First-principles data

C14H10N6O4Zn in Cc / r2SCAN+rVV10 / Bader partial charge averaged over Zn sites 1.39 e / Bader partial charge averaged over C sites 0.36 e / Bader partial charge averaged over O sites -1.25 e / Bader partial charge averaged over N sites -0.54 e / Bader partial charge averaged over H sites 0.18 e
Ti4OS8Cl6 in C2/c, #15 / r2SCAN+rVV10 shifted to the HSE06 gap / long-wavelength index of refraction 2.24 / clamped-ion dielectric permittivity ε(∞) 5.01 / n(589 nm) 2.38 / Δn (long-wavelength limit) 0.028 / birefringence at 589 nm 0.038 / direct-transition absorption onset at α = 1 × 10⁴ cm⁻¹ 2.78 eV
Pt2SiP2Se in Pca21, #29 / r2SCAN+rVV10 / magnetic moment 0.00 μB per atom
LiCr(TeO3)2 in P3, #143 / r2SCAN+U (remark: the magnetic order is undecided) / magnetic moment 0.10 μB per atom
HfTa2Ir9 in P4/mmm, #123 / r²SCAN / calculated band gap including spin-orbit coupling 0.00 eV
SrCu7Zn5 in Imm2, #44 / r²SCAN / worst-axis resistivity scaling figure of merit ρ_0 × λ 13.7 ×10⁻¹⁶ Ω m²
La-Al-O-N glass (cation ratio La:Al = 66:34, N/(N+O) = 0.16) / r2SCAN+rVV10 (remark: a learned potential made the glass) / mass density ρ_m 5.49 g/cc
YNiPdSn in F-43m, #216 / r²SCAN / reflectance (λ = 450 nm) 34 % / reflectance (λ = 550 nm) 57 % / reflectance (λ = 633 nm) 57 % / reflectance (λ = 650 nm) 57 %